Simulation summary

Mn4FeNi15 [P4/mmm] | r²SCAN | magnetization M: 1.38 μ_B/atom
Sb2O2Se [Pnnm] | HSE06 | magnetization M: 0.00 μ_B/atom